PET-MAD-S 1.6+D3(BJ) (machine-learned potential) run on RbPbAs (space group P63mc) finished: G_H = 14.07 GPa, E_Hill = 35.44 GPa, C11 = 40.80 GPa, C12 = 17.54 GPa, C13 = 16.17 GPa, C33 = 40.07 GPa
DFT (PBEsol) run on Al3B3As4Sb2 (space group P3m1, no. 156) finished: G_H = 40.47 GPa, E_Hill = 103.9 GPa, C11 = 126.3 GPa, C12 = 42.77 GPa, C13 = 52.30 GPa, C33 = 189.6 GPa
DFT (r2SCAN) run on scandium(III) sulfide (space group C2/m, no. 12) finished: G_H = 43.25 GPa, E_Hill = 105.2 GPa, Poisson's ratio ν_H in the Hill approximation = 0.217, longitudinal wave velocity of the polycrystalline aggregate = 6.425 km s⁻¹, polycrystalline shear wave velocity = 3.864 km s⁻¹
PET-OMat-S+D3(BJ) (machine-learned potential) run on SnCaS2 (space group Imma, no. 74) finished: G_H = 32.42 GPa, E_Hill = 82.52 GPa, highest zone-center phonon frequency of the computed cell = 243.2 1/cm, energy relative to the ordered P4/mmm structure = 17.95 meV/atom, Poisson's ratio ν_H in the Hill approximation = 0.273, longitudinal wave velocity of the polycrystalline aggregate = 5.134 km s⁻¹
MACE-MPA-0 (machine-learned potential) run on InSb2O4Br (space group P4/mmm) finished: G_H = 34.88 GPa, E_Hill = 89.69 GPa, C11 = 172.9 GPa, C12 = 110.9 GPa, C13 = 26.14 GPa, C33 = 68.43 GPa
hybrid DFT (HSE06) run on Sr2VInAl2S8 (space group P-42m) finished: G_H = 18.73 GPa, E_Hill = 47.73 GPa, C11 = 55.62 GPa, C12 = 19.47 GPa, C13 = 16.94 GPa, C33 = 111.2 GPa
PET-OMat-S (machine-learned potential) run on AlScCu2Cl8 (space group C2, no. 5) finished: G_H = 4.93 GPa, E_Hill = 11.48 GPa, highest zone-center phonon frequency of the computed cell = 468.8 1/cm, mixing enthalpy with respect to I-4 CuScCl4 and I-4 CuAlCl4 = 0.373 meV/atom, Poisson's ratio ν_H in the Hill approximation = 0.164, longitudinal wave velocity of the polycrystalline aggregate = 2.283 km s⁻¹
MACE-MPA-0 (machine-learned potential) run on CuCrTe2 (space group Cm) (remark: not the ground state) finished: G_H = 23.42 GPa, E_Hill = 62.28 GPa, highest zone-center phonon frequency of the computed cell = 220.4 1/cm, Poisson's ratio ν_H in the Hill approximation = 0.330, longitudinal wave velocity of the polycrystalline aggregate = 3.815 km s⁻¹, polycrystalline shear wave velocity = 1.923 km s⁻¹
DFT (PBEsol) run on Bi3ScS6 (space group R-3, no. 148) finished: G_H = 15.04 GPa, E_Hill = 41.58 GPa, C11 = 78.92 GPa, C12 = 39.79 GPa
PET-OMAD-S (machine-learned potential) run on La4SbP2Te (space group P2/m), on the lattice of La4SbP2Se finished: G_H = 24.27 GPa, E_Hill = 65.89 GPa, Poisson's ratio ν_H in the Hill approximation = 0.358, longitudinal wave velocity of the polycrystalline aggregate = 4.188 km s⁻¹, polycrystalline shear wave velocity = 1.971 km s⁻¹, Θ_D (elastic) = 215.4 K
GFN1-xTB (tight binding) run on Al6P5As (space group Pmm2) finished: G_H = 36.30 GPa, E_Hill = 92.79 GPa, Poisson's ratio ν_H in the Hill approximation = 0.278, estimated Vickers hardness (empirical correlation) = 5.481 GPa, longitudinal wave velocity of the polycrystalline aggregate = 6.837 km s⁻¹, polycrystalline shear wave velocity = 3.790 km s⁻¹
PET-OMat-S (machine-learned potential) run on Zn4Mg2Se5Te (space group P3m1, no. 156) finished: G_H = 19.87 GPa, E_Hill = 52.44 GPa, C11 = 77.73 GPa, C12 = 37.15 GPa, C13 = 29.04 GPa, C33 = 89.92 GPa
MACE-MPA-0 (machine-learned potential) run on Na2CsP (space group R3m, no. 160) finished: G_H = 10.53 GPa, E_Hill = 26.11 GPa, C11 = 43.97 GPa, C12 = 9.57 GPa, C13 = 4.16 GPa, C33 = 30.23 GPa
MACE-MPA-0 (machine-learned potential) run on TiHfNS (space group R3m, no. 160) finished: G_H = 96.91 GPa, E_Hill = 243.8 GPa, C11 = 301.2 GPa, C12 = 95.69 GPa, C13 = 109.3 GPa, C33 = 277.8 GPa
MACE-MPA-0 (machine-learned potential) run on Pd2LaMgSi (space group I-4m2, no. 119) finished: G_H = 17.37 GPa, E_Hill = 48.74 GPa, C11 = 100.8 GPa, C12 = 73.04 GPa, C13 = 76.30 GPa, C33 = 98.51 GPa
MACE-MPA-0 (machine-learned potential) run on TlRbLi2TeSe (space group Pm), 2 + 2 superlattice finished: G_H = 6.06 GPa, E_Hill = 16.33 GPa, Poisson's ratio ν_H in the Hill approximation = 0.346, longitudinal wave velocity of the polycrystalline aggregate = 2.307 km s⁻¹, polycrystalline shear wave velocity = 1.119 km s⁻¹, Θ_D (elastic) = 121.6 K